DFT results

## orthorhombic LaPd2Si in Cmcm, no. 63
r2SCAN results
bare plasma frequency ω_pl: 4.27 eV
rms electron group velocity at E_F: 5.04 ×10⁵ m/s
ρ_0λ product: 14.3 ×10⁻¹⁶ Ω m²
minimum unscreened plasma frequency: 4.04 eV
maximum plasma frequency: 4.62 eV
best-axis ρλ: 12.5 ×10⁻¹⁶ Ω m²

## tetragonal SrRh2GaSn in P4/nmm, no. 129
r2SCAN results
bare plasma frequency ω_pl: 3.75 eV
rms electron group velocity at E_F: 4.94 ×10⁵ m/s
ρ_0λ product: 18.0 ×10⁻¹⁶ Ω m²
minimum unscreened plasma frequency: 3.09 eV
maximum plasma frequency: 4.04 eV
best-axis ρλ: 15.4 ×10⁻¹⁶ Ω m²

## monoclinic Ti8V2Co in C2/m, no. 12
r2SCAN results
bare plasma frequency ω_pl: 2.28 eV
rms electron group velocity at E_F: 2.01 ×10⁵ m/s
ρ_0λ product: 21.0 ×10⁻¹⁶ Ω m²
minimum unscreened plasma frequency: 2.02 eV
maximum plasma frequency: 2.51 eV
best-axis ρλ: 18.1 ×10⁻¹⁶ Ω m²

## tetragonal Ni2RhPtSi2 in P4mm, no. 99
r2SCAN results
bare plasma frequency ω_pl: 3.80 eV
rms electron group velocity at E_F: 4.45 ×10⁵ m/s
ρ_0λ product: 15.9 ×10⁻¹⁶ Ω m²
minimum unscreened plasma frequency: 3.65 eV
maximum plasma frequency: 3.87 eV
best-axis ρλ: 15.6 ×10⁻¹⁶ Ω m²

## Hf2Co2Ag in P4/mbm
r2SCAN results
bare plasma frequency ω_pl: 2.91 eV
rms electron group velocity at E_F: 2.77 ×10⁵ m/s
ρ_0λ product: 17.6 ×10⁻¹⁶ Ω m²
minimum unscreened plasma frequency: 2.91 eV
maximum plasma frequency: 2.93 eV
best-axis ρλ: 17.5 ×10⁻¹⁶ Ω m²

## trigonal V2W3Cr4 in P-3m1, no. 164
r2SCAN results
bare plasma frequency ω_pl: 4.18 eV
rms electron group velocity at E_F: 4.37 ×10⁵ m/s
ρ_0λ product: 14.3 ×10⁻¹⁶ Ω m²
minimum unscreened plasma frequency: 3.55 eV
maximum plasma frequency: 4.46 eV
best-axis ρλ: 12.7 ×10⁻¹⁶ Ω m²

## tetragonal La2Mn3FeSi4 in P-4m2, no. 115
r2SCAN results
bare plasma frequency ω_pl: 1.59 eV
rms electron group velocity at E_F: 2.59 ×10⁵ m/s
ρ_0λ product: 54.4 ×10⁻¹⁶ Ω m²
minimum unscreened plasma frequency: 1.44 eV
maximum plasma frequency: 1.65 eV
best-axis ρλ: 51.3 ×10⁻¹⁶ Ω m²

## rhombohedral Sr (strontium) in R-3m, no. 166
r2SCAN results
bare plasma frequency ω_pl: 1.92 eV
rms electron group velocity at E_F: 2.62 ×10⁵ m/s
ρ_0λ product: 46.7 ×10⁻¹⁶ Ω m²
minimum unscreened plasma frequency: 1.79 eV
maximum plasma frequency: 2.15 eV
best-axis ρλ: 44.6 ×10⁻¹⁶ Ω m²

## orthorhombic Sc5Ir2Ga5 in Immm, no. 71
r2SCAN results
bare plasma frequency ω_pl: 2.33 eV
rms electron group velocity at E_F: 2.49 ×10⁵ m/s
ρ_0λ product: 25.3 ×10⁻¹⁶ Ω m²
minimum unscreened plasma frequency: 2.07 eV
maximum plasma frequency: 2.58 eV
best-axis ρλ: 21.7 ×10⁻¹⁶ Ω m²

## tetragonal LuB4 (lutetium tetraboride) in P4/mbm, no. 127
r2SCAN results
bare plasma frequency ω_pl: 3.47 eV
rms electron group velocity at E_F: 7.01 ×10⁵ m/s
ρ_0λ product: 30.2 ×10⁻¹⁶ Ω m²
minimum unscreened plasma frequency: 2.99 eV
maximum plasma frequency: 4.27 eV
best-axis ρλ: 20.4 ×10⁻¹⁶ Ω m²

## monoclinic Ca6Bi2P in P21/c, no. 14
r2SCAN+rVV10 results
bare plasma frequency ω_pl: 0.35 eV
rms electron group velocity at E_F: 1.31 ×10⁵ m/s
ρ_0λ product: 566 ×10⁻¹⁶ Ω m²
minimum unscreened plasma frequency: 0.31 eV
maximum plasma frequency: 0.38 eV
best-axis ρλ: 499 ×10⁻¹⁶ Ω m²

## cubic LaYInGa in F-43m, no. 216
r2SCAN results
bare plasma frequency ω_pl: 3.87 eV
rms electron group velocity at E_F: 5.88 ×10⁵ m/s
ρ_0λ product: 21.7 ×10⁻¹⁶ Ω m²

## tetragonal Ba2NiAuN in P4/mmm, no. 123
r2SCAN results
bare plasma frequency ω_pl: 3.62 eV
rms electron group velocity at E_F: 5.24 ×10⁵ m/s
ρ_0λ product: 20.7 ×10⁻¹⁶ Ω m²
minimum unscreened plasma frequency: 3.18 eV
maximum plasma frequency: 4.37 eV
best-axis ρλ: 13.1 ×10⁻¹⁶ Ω m²